orthorhombic Sr4SeTe3 (Cmmm) by WC → cell volume 553.2 Å³, number of formula units Z 2
rhombohedral zinc metastannate (R32) by SevenNet-0 (machine-learned potential) → cell volume (hexagonal axes, 30 atoms) 356.9 Å³
triclinic Ni2Sr2As2N (P-1) by DFT-r2SCAN → cell volume (7 atoms) 132.1 Å³
hexagonal Ni2SrSi (P63/mmc) by DFT-r2SCAN → cell volume 146.2 Å³, number of atoms in the cell 8
chalcopyrite lithium indium diselenide by DFT-HSE06 → cell volume (Z = 4) 421.0 Å³
PbSi7C2 (Imm2) by PET-OMat-S (machine-learned potential) → cell volume 325.3 Å³, number of atoms in the cell 20
monoclinic Pd4Ti3Sb4 (Pm) by DFT-r2SCAN → cell volume (11 atoms) 213.9 Å³, volume per atom 19.45 Å³
Ti2Nb2B3 (R-3m) by DFT-r2SCAN → cell volume (hexagonal axes, Z = 3) 274.3 Å³